Simulation summary

AlCrF6 [R-3], temperature: 300 | Boltzmann equation in PET-OMat, on a structure that the potential relaxed and DFT didn't (remark: without scattering by spins) | average κL at 300 K (MLIP, BTE) 10.45 W m⁻¹ K⁻¹ | largest eigenvalue of the κl tensor at 300 K (MLIP + BTE) 13.41 W m⁻¹ K⁻¹ | lowest directional lattice thermal conductivity at 300 K from the Boltzmann transport equation with a machine-learning interatomic potential 8.96 W m⁻¹ K⁻¹ | lattice thermal conductivity anisotropy ratio κ_max/κ_min at 300 K (BTE, machine-learned potential) 1.50 | orientation-averaged phonon thermal conductivity at 300 K excluding phonon-isotope scattering (BTE with MLIP force constants) 10.45 W m⁻¹ K⁻¹ | MLIP lattice thermal conductivity in the a direction at 300 K from the phonon BTE 8.96 W m⁻¹ K⁻¹
CaBiSbTeO8 [C2], temperature: 300 | Boltzmann equation in PET-MAD, on a structure that the potential relaxed and DFT didn't | average κL at 300 K (MLIP, BTE) 3.60 W m⁻¹ K⁻¹ | orientation-averaged phonon thermal conductivity at 300 K excluding phonon-isotope scattering (BTE with MLIP force constants) 3.61 W m⁻¹ K⁻¹ | average phonon linewidth-to-frequency ratio at 300 K from the Boltzmann transport equation with a machine-learned interatomic potential 1.81 % | proportion of lattice thermal conductivity due to interband phonon tunnelling at 300 K (Boltzmann transport, machine-learned interatomic potential) 11.31 % | MLIP-BTE ratio of four-phonon to total scattering for heat-conducting modes at T = 300 K 7.4 % | phonon mean free path at 50% cumulative lattice thermal conductivity at 300 K (BTE, machine-learning potential) 17.4 nm
NaCa2YO4 [I-4m2], temperature: 300 | Boltzmann equation in PET-MAD, on a structure that the potential relaxed and DFT didn't | average κL at 300 K (MLIP, BTE) 9.83 W m⁻¹ K⁻¹ | largest eigenvalue of the κl tensor at 300 K (MLIP + BTE) 10.53 W m⁻¹ K⁻¹ | lowest directional lattice thermal conductivity at 300 K from the Boltzmann transport equation with a machine-learning interatomic potential 8.43 W m⁻¹ K⁻¹ | lattice thermal conductivity anisotropy ratio κ_max/κ_min at 300 K (BTE, machine-learned potential) 1.25 | orientation-averaged phonon thermal conductivity at 300 K excluding phonon-isotope scattering (BTE with MLIP force constants) 9.86 W m⁻¹ K⁻¹ | average phonon linewidth-to-frequency ratio at 300 K from the Boltzmann transport equation with a machine-learned interatomic potential 2.25 %
K4Ag2InAlAs4 [I222], temperature: 300 | Boltzmann equation in PET-MAD, on a structure that the potential relaxed and DFT didn't | average κL at 300 K (MLIP, BTE) 0.52 W m⁻¹ K⁻¹ | largest eigenvalue of the κl tensor at 300 K (MLIP + BTE) 0.56 W m⁻¹ K⁻¹ | lowest directional lattice thermal conductivity at 300 K from the Boltzmann transport equation with a machine-learning interatomic potential 0.47 W m⁻¹ K⁻¹ | lattice thermal conductivity anisotropy ratio κ_max/κ_min at 300 K (BTE, machine-learned potential) 1.20 | orientation-averaged phonon thermal conductivity at 300 K excluding phonon-isotope scattering (BTE with MLIP force constants) 0.52 W m⁻¹ K⁻¹ | average phonon linewidth-to-frequency ratio at 300 K from the Boltzmann transport equation with a machine-learned interatomic potential 7.10 %
CdGa2SnP4 [I-42m], temperature: 300 | Boltzmann equation in PET-MAD, on a structure that the potential relaxed and DFT didn't | average κL at 300 K (MLIP, BTE) 23.27 W m⁻¹ K⁻¹ | largest eigenvalue of the κl tensor at 300 K (MLIP + BTE) 24.49 W m⁻¹ K⁻¹ | lowest directional lattice thermal conductivity at 300 K from the Boltzmann transport equation with a machine-learning interatomic potential 20.82 W m⁻¹ K⁻¹ | lattice thermal conductivity anisotropy ratio κ_max/κ_min at 300 K (BTE, machine-learned potential) 1.18 | orientation-averaged phonon thermal conductivity at 300 K excluding phonon-isotope scattering (BTE with MLIP force constants) 25.23 W m⁻¹ K⁻¹ | average phonon linewidth-to-frequency ratio at 300 K from the Boltzmann transport equation with a machine-learned interatomic potential 0.40 %
TiGe3O8 [Cmmm], temperature: 300 | Boltzmann equation in PET-MAD, on a structure that the potential relaxed and DFT didn't | average κL at 300 K (MLIP, BTE) 25.35 W m⁻¹ K⁻¹ | largest eigenvalue of the κl tensor at 300 K (MLIP + BTE) 31.60 W m⁻¹ K⁻¹ | lowest directional lattice thermal conductivity at 300 K from the Boltzmann transport equation with a machine-learning interatomic potential 21.56 W m⁻¹ K⁻¹ | lattice thermal conductivity anisotropy ratio κ_max/κ_min at 300 K (BTE, machine-learned potential) 1.47 | orientation-averaged phonon thermal conductivity at 300 K excluding phonon-isotope scattering (BTE with MLIP force constants) 26.12 W m⁻¹ K⁻¹ | average phonon linewidth-to-frequency ratio at 300 K from the Boltzmann transport equation with a machine-learned interatomic potential 1.31 %
Sr2RuH6 [Fm-3m], temperature: 300 | Boltzmann equation in PET-MAD, on a structure that the potential relaxed and DFT didn't | average κL at 300 K (MLIP, BTE) 16.77 W m⁻¹ K⁻¹ | largest eigenvalue of the κl tensor at 300 K (MLIP + BTE) 16.77 W m⁻¹ K⁻¹ | lowest directional lattice thermal conductivity at 300 K from the Boltzmann transport equation with a machine-learning interatomic potential 16.77 W m⁻¹ K⁻¹ | lattice thermal conductivity anisotropy ratio κ_max/κ_min at 300 K (BTE, machine-learned potential) 1.00 | orientation-averaged phonon thermal conductivity at 300 K excluding phonon-isotope scattering (BTE with MLIP force constants) 17.95 W m⁻¹ K⁻¹ | average phonon linewidth-to-frequency ratio at 300 K from the Boltzmann transport equation with a machine-learned interatomic potential 3.94 %
CZGeSe (Cu2ZnGeSe4) [I-4], temperature: 300 | Boltzmann equation in PET-MAD, on a structure that the potential relaxed and DFT didn't | average κL at 300 K (MLIP, BTE) 5.37 W m⁻¹ K⁻¹ | largest eigenvalue of the κl tensor at 300 K (MLIP + BTE) 5.68 W m⁻¹ K⁻¹ | lowest directional lattice thermal conductivity at 300 K from the Boltzmann transport equation with a machine-learning interatomic potential 5.22 W m⁻¹ K⁻¹ | lattice thermal conductivity anisotropy ratio κ_max/κ_min at 300 K (BTE, machine-learned potential) 1.09 | orientation-averaged phonon thermal conductivity at 300 K excluding phonon-isotope scattering (BTE with MLIP force constants) 5.43 W m⁻¹ K⁻¹ | average phonon linewidth-to-frequency ratio at 300 K from the Boltzmann transport equation with a machine-learned interatomic potential 2.64 % [lab value: Cu2ZnGeSe4 (phase not stated): thermal conductivity 3.21 W/(m K) (300 K)]
AgGe2As3 [Cmc21], temperature: 300 | Boltzmann equation in PET-MAD, on a structure that the potential relaxed and DFT didn't | average κL at 300 K (MLIP, BTE) 4.14 W m⁻¹ K⁻¹ | largest eigenvalue of the κl tensor at 300 K (MLIP + BTE) 4.58 W m⁻¹ K⁻¹ | lowest directional lattice thermal conductivity at 300 K from the Boltzmann transport equation with a machine-learning interatomic potential 3.90 W m⁻¹ K⁻¹ | lattice thermal conductivity anisotropy ratio κ_max/κ_min at 300 K (BTE, machine-learned potential) 1.18 | orientation-averaged phonon thermal conductivity at 300 K excluding phonon-isotope scattering (BTE with MLIP force constants) 4.19 W m⁻¹ K⁻¹ | average phonon linewidth-to-frequency ratio at 300 K from the Boltzmann transport equation with a machine-learned interatomic potential 1.51 %
ZrSnO4 [Pmmm], temperature: 300 | Boltzmann equation in PET-MAD, on a structure that the potential relaxed and DFT didn't | average κL at 300 K (MLIP, BTE) 23.11 W m⁻¹ K⁻¹ | largest eigenvalue of the κl tensor at 300 K (MLIP + BTE) 31.79 W m⁻¹ K⁻¹ | lowest directional lattice thermal conductivity at 300 K from the Boltzmann transport equation with a machine-learning interatomic potential 18.76 W m⁻¹ K⁻¹ | lattice thermal conductivity anisotropy ratio κ_max/κ_min at 300 K (BTE, machine-learned potential) 1.69 | orientation-averaged phonon thermal conductivity at 300 K excluding phonon-isotope scattering (BTE with MLIP force constants) 23.78 W m⁻¹ K⁻¹ | average phonon linewidth-to-frequency ratio at 300 K from the Boltzmann transport equation with a machine-learned interatomic potential 1.30 %
Na2Cd2Te3 [C2/c], temperature: 300 | Boltzmann equation in PET-MAD, on a structure that the potential relaxed and DFT didn't | average κL at 300 K (MLIP, BTE) 0.45 W m⁻¹ K⁻¹ | largest eigenvalue of the κl tensor at 300 K (MLIP + BTE) 0.53 W m⁻¹ K⁻¹ | lowest directional lattice thermal conductivity at 300 K from the Boltzmann transport equation with a machine-learning interatomic potential 0.34 W m⁻¹ K⁻¹ | lattice thermal conductivity anisotropy ratio κ_max/κ_min at 300 K (BTE, machine-learned potential) 1.55 | orientation-averaged phonon thermal conductivity at 300 K excluding phonon-isotope scattering (BTE with MLIP force constants) 0.45 W m⁻¹ K⁻¹ | average phonon linewidth-to-frequency ratio at 300 K from the Boltzmann transport equation with a machine-learned interatomic potential 7.90 %
Cu4MgTa3O12 [R3], temperature: 300 | Boltzmann equation in PET-OMat, on a structure that the potential relaxed and DFT didn't | average κL at 300 K (MLIP, BTE) 2.57 W m⁻¹ K⁻¹ | largest eigenvalue of the κl tensor at 300 K (MLIP + BTE) 3.06 W m⁻¹ K⁻¹ | lowest directional lattice thermal conductivity at 300 K from the Boltzmann transport equation with a machine-learning interatomic potential 2.32 W m⁻¹ K⁻¹ | lattice thermal conductivity anisotropy ratio κ_max/κ_min at 300 K (BTE, machine-learned potential) 1.32 | orientation-averaged phonon thermal conductivity at 300 K excluding phonon-isotope scattering (BTE with MLIP force constants) 2.58 W m⁻¹ K⁻¹ | average phonon linewidth-to-frequency ratio at 300 K from the Boltzmann transport equation with a machine-learned interatomic potential 3.39 %
Zn3WN4 [P-43m], temperature: 300 | Boltzmann equation in PET-MAD, on a structure that the potential relaxed and DFT didn't | average κL at 300 K (MLIP, BTE) 52.38 W m⁻¹ K⁻¹ | largest eigenvalue of the κl tensor at 300 K (MLIP + BTE) 52.38 W m⁻¹ K⁻¹ | lowest directional lattice thermal conductivity at 300 K from the Boltzmann transport equation with a machine-learning interatomic potential 52.38 W m⁻¹ K⁻¹ | lattice thermal conductivity anisotropy ratio κ_max/κ_min at 300 K (BTE, machine-learned potential) 1.00 | orientation-averaged phonon thermal conductivity at 300 K excluding phonon-isotope scattering (BTE with MLIP force constants) 62.00 W m⁻¹ K⁻¹ | average phonon linewidth-to-frequency ratio at 300 K from the Boltzmann transport equation with a machine-learned interatomic potential 0.44 %
Sm2O2Te [I4/mmm], temperature: 300 | Boltzmann equation in PET-OMat, on a structure that the potential relaxed and DFT didn't | average κL at 300 K (MLIP, BTE) 8.89 W m⁻¹ K⁻¹ | largest eigenvalue of the κl tensor at 300 K (MLIP + BTE) 11.68 W m⁻¹ K⁻¹ | lowest directional lattice thermal conductivity at 300 K from the Boltzmann transport equation with a machine-learning interatomic potential 3.31 W m⁻¹ K⁻¹ | lattice thermal conductivity anisotropy ratio κ_max/κ_min at 300 K (BTE, machine-learned potential) 3.53 | orientation-averaged phonon thermal conductivity at 300 K excluding phonon-isotope scattering (BTE with MLIP force constants) 9.33 W m⁻¹ K⁻¹ | average phonon linewidth-to-frequency ratio at 300 K from the Boltzmann transport equation with a machine-learned interatomic potential 1.22 %
KGa2Al3SnP6 [P3m1], temperature: 300 | Boltzmann equation in PET-MAD, on a structure that the potential relaxed and DFT didn't | average κL at 300 K (MLIP, BTE) 12.83 W m⁻¹ K⁻¹ | largest eigenvalue of the κl tensor at 300 K (MLIP + BTE) 17.77 W m⁻¹ K⁻¹ | lowest directional lattice thermal conductivity at 300 K from the Boltzmann transport equation with a machine-learning interatomic potential 2.95 W m⁻¹ K⁻¹ | lattice thermal conductivity anisotropy ratio κ_max/κ_min at 300 K (BTE, machine-learned potential) 6.03 | orientation-averaged phonon thermal conductivity at 300 K excluding phonon-isotope scattering (BTE with MLIP force constants) 13.37 W m⁻¹ K⁻¹ | average phonon linewidth-to-frequency ratio at 300 K from the Boltzmann transport equation with a machine-learned interatomic potential 0.56 %
VOF [P42/m], temperature: 300 | Boltzmann equation in PET-OMat, on a structure that the potential relaxed and DFT didn't | average κL at 300 K (MLIP, BTE) 12.86 W m⁻¹ K⁻¹ | largest eigenvalue of the κl tensor at 300 K (MLIP + BTE) 20.95 W m⁻¹ K⁻¹ | lowest directional lattice thermal conductivity at 300 K from the Boltzmann transport equation with a machine-learning interatomic potential 8.82 W m⁻¹ K⁻¹ | lattice thermal conductivity anisotropy ratio κ_max/κ_min at 300 K (BTE, machine-learned potential) 2.38 | orientation-averaged phonon thermal conductivity at 300 K excluding phonon-isotope scattering (BTE with MLIP force constants) 12.86 W m⁻¹ K⁻¹ | average phonon linewidth-to-frequency ratio at 300 K from the Boltzmann transport equation with a machine-learned interatomic potential 1.40 %
zinc germanium dinitride (ZnGeN2) [Pmc21], temperature: 300, grain: 20 | Boltzmann equation in PET-MAD, on a structure that the potential relaxed and DFT didn't | average κL at 300 K (MLIP, BTE) 75.38 W m⁻¹ K⁻¹ | largest eigenvalue of the κl tensor at 300 K (MLIP + BTE) 83.11 W m⁻¹ K⁻¹ | lowest directional lattice thermal conductivity at 300 K from the Boltzmann transport equation with a machine-learning interatomic potential 67.00 W m⁻¹ K⁻¹ | lattice thermal conductivity anisotropy ratio κ_max/κ_min at 300 K (BTE, machine-learned potential) 1.24 | orientation-averaged phonon thermal conductivity at 300 K excluding phonon-isotope scattering (BTE with MLIP force constants) 84.52 W m⁻¹ K⁻¹ | average phonon linewidth-to-frequency ratio at 300 K from the Boltzmann transport equation with a machine-learned interatomic potential 0.58 %